Calculated properties

* Na$_2$HgCl$_4$ in No. 55: r²SCAN crystallographic density D$_x$ 3.83 g/cm3, E$_{hull}$ (compound itself excluded from the hull) 18 meV per atom, E$_{coh}$ 2.64 eV/atom
* La$_3$CuSnS$_7$ in No. 173: r²SCAN crystallographic density D$_x$ 4.82 g/cm3, E$_{hull}$ (compound itself excluded from the hull) -38 meV per atom, E$_{coh}$ 5.09 eV/atom [observed: density 4.922 g/cm³ (hexagonal, calculated from X-ray cell)]
* ZrIn$_2$ in No. 141: r²SCAN crystallographic density D$_x$ 8.02 g/cm3, E$_{hull}$ (compound itself excluded from the hull) -13 meV per atom, E$_{coh}$ 3.90 eV/atom, DOS(E$_F$) 0.32 per eV per atom
* ScNbOs2 in Fm-3m: r²SCAN crystallographic density D$_x$ 13.36 g/cm3, E$_{coh}$ 7.19 eV/atom, DOS(E$_F$) 0.12 per eV per atom